{"formula": "CaGeO3 wollastonite", "case": "(0 1 -1) surface plane, O-terminated, with 2 O beneath, from the bulk band edges", "xc": "DFT-HSE06", "VBM depth below vacuum [eV]": 8.24}
{"formula": "La4Cu6MnS10", "sg": "P-1", "case": "(1 -1 3) surface plane, terminated by a half layer of S, with a half layer of S and La beneath, from the bulk band edges", "xc": "DFT-r2SCAN", "VBM depth below vacuum [eV]": 5.11}
{"formula": "CaZnSbH", "sg": "R-3m", "case": "(11-20) surface, 8.6 Å film", "xc": "HISS+SOC", "VBM depth below vacuum [eV]": 4.74}
{"formula": "wolframite-type ScTaO4", "case": "(0 0 1) surface plane, O-terminated, with O and ScTa beneath, from the bulk band edges", "xc": "DFT-HSE06", "VBM depth below vacuum [eV]": 8.23}
{"formula": "CH3CoNa3O7P2", "sg": "P21/m", "case": "(1 1 0) surface plane, H-terminated, with NaO (out of NaHO2) and O beneath, from the bulk band edges", "xc": "DFT-HSE06", "VBM depth below vacuum [eV]": 5.22}
{"formula": "PbFCl-type NdSeF", "case": "(1 0 1) surface plane, Nd-terminated, with F beneath, from the bulk band edges", "xc": "DFT-HSE06", "remark": "4f levels left out", "VBM depth below vacuum [eV]": 5.18}
{"formula": "Pb2CdSe3", "sg": "P-3m1", "case": "(10-10) surface plane, d_slab = 3.6 Å", "xc": "mBEEF", "VBM depth below vacuum [eV]": 4.79}
{"formula": "TiNbSbO6", "sg": "P-1", "case": "(0 0 1) surface plane", "xc": "DFT-r2SCAN", "VBM depth below vacuum [eV]": 6.16}
{"formula": "Cs2Sn2O3", "sg": "Pnma", "case": "(1 0 0) surface plane", "xc": "DFT-r2SCAN", "VBM depth below vacuum [eV]": 3.56}
{"formula": "Gd5Y11O24", "sg": "P1", "case": "(0 0 1) surface plane, Y3O4-terminated, with GdO2 beneath, from the bulk band edges", "xc": "DFT-HSE06", "VBM depth below vacuum [eV]": 5.66}
{"formula": "La5O2NS4", "sg": "C2/m", "case": "(0 0 1) surface plane, terminated by a half layer of S, with LaS beneath, from the bulk band edges", "xc": "DFT-HSE06", "VBM depth below vacuum [eV]": 5.59}
{"formula": "YZr4O9", "sg": "P1", "case": "(1 0 -1) surface plane, terminated by 4 O, with Zr beneath, from the bulk band edges", "xc": "DFT-r2SCAN", "VBM depth below vacuum [eV]": 2.95}